Computed values

According to r2SCAN, BaLaBS4 [P21/m] has a vibrational free energy (50 K) of 44 meV/atom, a vibrational free energy (100 K) of 40 meV/atom, a vibrational free energy (200 K) of 23 meV/atom, a vibrational free energy (298 K) of -4 meV/atom, a vibrational free energy (600 K) of -125 meV/atom and a vibrational free energy (1000 K) of -344 meV/atom.
At the r2SCAN+rVV10, with independent particles level, Mn2Ba2As2O [P63/mmc] (gap: own, wavelength: 365, period: 100, width: 30, height: 150) shows a film's refractive index n at 365 nm of 2.63 and a film's extinction coefficient k at 365 nm of 1.67.
According to r2SCAN+U shifted to the HSE06 gap, Co2NaF5 [Cmcm] has a refractive index at long wavelengths of 1.47, an electronic permittivity of 2.17, a refractive index at 589 nm of 1.48, a birefringence at long wavelengths of 0.010, a birefringence at 589 nm of 0.010 and a Abbe number of 61.
According to r2SCAN, TiTa6W5 [Immm] has a theoretical band gap of 0.00 eV.
At the r2SCAN level, Ga2ZnAuBa [I-4m2] shows a width of hyperbolic range of 0.00 eV and a mean interband ε2 from 800 to 2500 nm of 29.
According to SevenNet-0 (machine-learned potential), AlB2-type ScB2 [P6/mmm] (+3% uniaxial strain along [0001]) (remark: without LO-TO splitting) has a highest zone-center phonon of 602 cm-1.
At the r2SCAN+D3(BJ) level, silicon tetrabromide [I-42m] shows a lowest optical phonon at the zone centre (negative if imaginary) of 38.61 cm⁻¹.
According to r2SCAN+rVV10, Ba3SiO [Pnma] has an elastic constant (C11) of 67.4 GPa, an elastic constant (C12) of 24.3 GPa, an elastic constant (C13) of 30.7 GPa, an elastic constant (C22) of 74.6 GPa, an elastic constant (C23) of 29.6 GPa and an elastic constant (C33) of 74.1 GPa.
According to HSE06 + spin-orbit coupling, electrons in the conduction band of AlZnNa2F7 [Imma] has a Seebeck coefficient at 600 K (doping 1e+18 per cm³) of -506 μV/K, a Seebeck coefficient at 600 K (doping 1e+19 per cm³) of -310 μV/K and a Seebeck coefficient at 600 K (doping 1e+20 per cm³) of -133 μV/K.
At the HSE06 level, C15H14N4O5 [P-1] shows a theoretical band gap of 3.40 eV.
At the r2SCAN level, Ca3Ir3Si8 [F-43m] shows a states at Fermi level with spin-orbit coupling of 0.36 per eV per atom and a cohesive energy with spin-orbit coupling of 5.08 eV/atom.
According to r2SCAN, La4Ga2Sn5 [P2/m] has a plasma frequency of 2.91 eV, a rms Fermi velocity of 5.52 ×10⁵ m/s, a resistivity times mean free path of 33.9 ×10⁻¹⁶ Ω m², a lowest plasma frequency of 2.41 eV, a highest plasma frequency of 3.66 eV and a resistivity times mean free path along best axis of 24.4 ×10⁻¹⁶ Ω m².
According to r2SCAN, Rh3Er2Ge [R-3m] has an interband ε2 (0.5 eV) of 33, an interband ε2 (0.75 eV) of 40, an interband ε2 (1 eV) of 34, an interband ε2 (1.25 eV) of 33, an interband ε2 (1.5 eV) of 31 and an interband ε2 (2 eV) of 24.
According to r2SCAN+U, CuBiAg2F8 [P-1] has a magnetic moment of 0.00 μB/atom.
According to r2SCAN+D3(BJ), C22H24S2 [P-1] has an electron effective mass of 3.67 m_e.
According to r2SCAN+rVV10 with HSE06 band edges, orthorhombic YCrO3(100) deposited on cubic Si(110), coincidence cell 2 has a valence offset (film less substrate) of -2.40 eV and a conduction offset (film less substrate) of 0.916 eV.